First-principles data

According to r²SCAN+rVV10, Cl8 Ga2 Pt1 (C2/m) has an energy above hull of 19 meV/atom, a cohesive energy of 3.20 eV/atom, a density of 3.52 g/cm³ and a formation energy with spin-orbit coupling of -1.137 eV/atom.

According to PBEsol, C1 Ge3 Sn2 (P3m1) has a formation energy of 0.41 eV/atom.

According to r2SCAN, La1 Li1 Zn12 (Fm-3c) has a density of 7.19 g/cm³, an energy above competing phases of -29 meV/atom, a cohesive energy of 1.94 eV/atom and a states at Fermi level of 0.13 per eV per atom.

According to r²SCAN on a learned potential's paths, Ga vacancy migration in alpha-Ga2O3 (R-3c) (ion charge: 3, path: the easiest that leads in all three directions) has a migration barrier in all three directions of 1.69 eV.

Measurements on NbSi2 (P6222) find a band gap of 0 eV (a metal, no gap). According to HSE06, NbSi2 (Cmcm) has a theoretical band gap of 0.00 eV.

According to r2SCAN, Zr2TiZnC (P4/mmm) has a colour CIELAB (L*) of 75, a colour CIELAB (a*) of -1, a colour CIELAB (b*) of -2 and a colour CIELAB (C*) of 2.

According to r²SCAN+U+rVV10, (NH4)2VO(P2O7) (P4bm) has a net magnetic moment of 0.00 μB/atom.

At the r2SCAN level, Ca1 Cu2 Sb2 Sr1 (P-3m1) shows a shear modulus of 38.8 GPa, a Young's modulus of 94.5 GPa, a Poisson ratio of 0.22, a density of 5.59 g/cm³, a hydrostatic bulk modulus of 52.3 GPa and a universal anisotropy index of 0.49.

At the r2SCAN level, Be1 Ca1 Ge1 (I41md) shows a theoretical band gap of 0.00 eV.

According to r2SCAN, Au1 Nb5 Ta6 (Immm) has a states at Fermi level with spin-orbit coupling of 0.99 per eV per atom.

According to r²SCAN+U, Ba2Eu2Cu2Ti2O11 (P4/mmm) has a mean Bader basin volume (Ba) of 21.6 Å³, a mean Bader basin volume (Eu) of 14.7 Å³, a mean Bader basin volume (Cu) of 9.8 Å³, a mean Bader basin volume (Ti) of 6.5 Å³ and a mean Bader basin volume (O) of 12.1 Å³.

At the r²SCAN+rVV10 level, a NaF (100)/Ca3AsN (100) junction shows a work of separation of 0.450 J/m², a shortest distance across of 2.28 Å and an interface dipole of -0.786 eV.

According to HSE06, La1 S1 Te1 Y1 (R3m) has a theoretical band gap of 0.00 eV.

At the r2SCAN level, a Fe_Ni center in Mg1 Ni2 P2 (I4/mmm) (1 of 10 replaced) shows a density of states within about 0.4 eV of the Fermi level of 0.443 states/eV per atom.

At the r2SCAN level, Cu1 Ni9 Ta2 (C2/m) shows a shear modulus of 78 GPa and a Young's modulus of 209 GPa.

According to r²SCAN+rVV10, Pbca ZnAs(100) on I-43d Bi4Ge3O12(100) has a work of separation of 0.85 J/m², a shortest distance across of 1.80 Å and an interface dipole of -0.38 eV.

At the r²SCAN shifted to the HSE06 gap level, CsLiIrF6 (P312) shows a refractive index at 589 nm (across c) of 1.58 and a refractive index at 589 nm (along c) of 1.54.

At the r²SCAN+U level, the (10-10) face of 4H-BaSrMn2O6 (terminated by half a layer of Ba2O2 over 2 O) shows a surface energy of 0.99 J/m2.

According to r²SCAN+rVV10 with HSE06 band edges, a Ge_P center in Cd1 P1 Sb1 (C2) (defect formation energy minimized over growth conditions) has a formation energy with Fermi level at valence band top (charge 0) of 1.08 eV and a formation energy with Fermi level at valence band top (charge -1) of 1.08 eV.

In experiments on Ti2InC (P63/mmc), the density is 6.2 g/cm³ (theoretical density from lattice parameters). At the r2SCAN level, Ti2InC MAX phase shows a density of 6.16 g/cm³, an energy above competing phases of -42 meV/atom, a cohesive energy of 5.64 eV/atom and a states at Fermi level of 0.28 per eV per atom.

At the r2SCAN level, Au1 Ca1 In3 (P21/m) shows an interband ε2 (0.5 eV) of 70, an interband ε2 (0.75 eV) of 47, an interband ε2 (1 eV) of 47, an interband ε2 (1.25 eV) of 38, an interband ε2 (1.5 eV) of 33 and an interband ε2 (2 eV) of 25.

At the r²SCAN + SOC level, Cl2 Cs2 F4 Hf1 (C2/m) shows a valence spin splitting of 0.00 meV, a valence spin splitting coefficient α of 0.00 eV Å, a conduction spin splitting of 0.00 meV and a conduction spin splitting coefficient α of 0.00 eV Å.

At the r2SCAN level, As2 Mn1 Ru1 (Pmn21) shows an electrons per atom (filled shells, Mn 3d) of 5.6, a band centre from the Fermi level (filled shells, Mn 3d) of -3.26 eV, an electrons per atom (filled shells, Ru 4d) of 7.4, a band centre from the Fermi level (filled shells, Ru 4d) of -2.77 eV, an electrons per atom (filled shells, As 4s) of 1.6 and a band centre from the Fermi level (filled shells, As 4s) of -11.92 eV.

At the r²SCAN with HSE06 band edges level, a V_N center in β-NaFeO2-type MgSnN2 (Wyckoff position 4a at (0.09, 0.13, 0.38), chemical potentials set by the host's decomposition phases) shows a formation energy with Fermi level in mid gap of 0.75 eV.

At the r2SCAN level, RbSmP4O12 (C2/c) shows a mean Bader basin volume (Rb) of 26.7 Å³, a mean Bader basin volume (Sm) of 14.8 Å³, a mean Bader basin volume (P) of 2.9 Å³ and a mean Bader basin volume (O) of 16.2 Å³.

According to r2SCAN, O8 P2 Sr1 Zr1 (P-1) has an electron mass (at 2° from the normal to the bc plane) of 2.8 m_e, an electron mass (at 5° from b) of 23 m_e and an electron mass (at 6° from the normal to the ab plane) of 46 m_e.

At the LDA level, CsNbCl3 (P63/mmc) (on the lattice of CsVCl3) (remark: doubtful: the k-mesh, or the interpolation on it, may be too coarse) shows a density of states within about 0.2 eV of the Fermi level of 0.616 states/eV per atom.

According to r²SCAN+rVV10, RuAl (110)/rock salt-structured NaF (110) has a spacing of 2.26 Å.

At the HSE06 level, the (010) face of Mn3 O4 Rb2 (C2/c) (terminated by 2 Rb (out of Rb2Mn2O2) over 2 O, Mn2O2 (out of Rb2Mn2O2) and Mn, from the bulk band edges) (remark: The ionisation energy lies outside the usual range, so it may be wrong) shows a surface ionization energy of 1.86 eV.

At the r2SCAN level, Au2 Cu2 Mg2 Sc1 Zr1 (P-4m2) shows a unscreened plasma energy of free electrons of 4.75 eV, a least unscreened plasma energy over polarisations of 4.68 eV, a lowest plasmon of 13.00 eV, a plasmonic quality −ε1/ε2 at 633 nm of 0.20, a sunlight absorbed by an opaque piece of 40 % and a daylight through a 10 nm film of 38 %.

At the r2SCAN level, Ag1 Au3 (Cmmm) shows a field gradient Vzz (Ag) of 2.43 ×10²¹ V/m² and a field gradient's asymmetry (Ag) of 0.01.

At the r²SCAN+rVV10 level, amorphous Si60Al40 oxynitride with 31% N (remark: a learned potential made the glass) shows a mean Born charge (Al) of 2.79 e, a mean Born charge (N) of -2.16 e, a mean Born charge (O) of -1.84 e and a mean Born charge (Si) of 3.18 e.